DFT results

According to PBE0, CaHf(BO$_3$)$_2$ (R3) has a theoretical minimum direct band gap of 7.70 eV, a theoretical band gap in the presence of spin-orbit coupling of 7.68 eV, a ρ of 4.89 g/cm³ and an E$_{hull}$ (compound itself excluded from the hull) of 11 meV/atom. According to r²SCAN, Th$_4$NpS$_{10}$ (I4/m) has a theoretical minimum direct band gap of 1.40 eV and a theoretical band gap in the presence of spin-orbit coupling of 1.25 eV.